Computed values

At the DFT-r2SCAN level, Rh6IrZn (space group P4/mmm) shows a Fermi-level DOS including spin-orbit effects of 0.87 per eV per atom and a cohesive energy with SOC of 5.03 eV per atom.

At the DFT-r2SCAN level, HoHg2 (space group P6/mmm) (remark: 4f levels left out) shows a Fermi-level DOS including spin-orbit effects of 0.51 per eV per atom.

At the DFT-r2SCAN level, Mg8Au2Sn (space group Cm) shows a Fermi-level DOS including spin-orbit effects of 0.28 per eV per atom.

At the DFT-r2SCAN level, Ti3TaIn2C2 (space group P3m1) shows a Fermi-level DOS including spin-orbit effects of 0.32 per eV per atom.

At the DFT-r2SCAN level, Sr2MgIr3As4 (space group P-4m2) shows a Fermi-level DOS including spin-orbit effects of 0.49 per eV per atom.

At the DFT-r2SCAN level, BaNiNp2S4 (space group Cmcm) shows a Fermi-level DOS including spin-orbit effects of 0.14 per eV per atom.

At the DFT-r2SCAN level, Sn2TaNbSe4 (space group P-6m2) shows a Fermi-level DOS including spin-orbit effects of 0.31 per eV per atom.

According to r²SCAN+U, quadruple perovskite YbCu3Mn4O12 has a Fermi-level DOS including spin-orbit effects of 0.35 per eV per atom.

According to DFT-r2SCAN, Pd8In2Sn (space group C2/m) has a Fermi-level DOS including spin-orbit effects of 0.44 per eV per atom.

According to DFT-r2SCAN, Zr4AlC2Sb (space group P-6m2) has a Fermi-level DOS including spin-orbit effects of 0.33 per eV per atom.

At the DFT-r2SCAN level, Au4Sn2BiSb (space group I4/mmm) shows a Fermi-level DOS including spin-orbit effects of 0.46 per eV per atom.

At the DFT-r2SCAN level, Rb2AgHg (space group P21/m) shows a Fermi-level DOS including spin-orbit effects of 0.42 per eV per atom.